First-principles data

## K2HgF4 (potassium mercury fluoride) (Fdd2)
r2SCAN meta-GGA results
cell volume: 887.0 Å³
number of atoms in the cell: 56

## HfTa2Ti3N6 (hafnium tantalum titanium nitride) (P-6m2)
HSE06 hybrid DFT results
unit cell volume: 121.1 Å³
number of formula units Z: 1

## Hf2TiO6 (hafnium titanium oxide) (Immm)
MACE-MPA-0 (machine-learned potential) results
unit cell volume: 187.3 Å³
number of formula units Z: 2
volume per atom: 10.41 Å³

## CsCl-type PdLi (Pm-3m)
MS2 results
unit-cell volume: 25.21 Å³
number of atoms in the cell: 2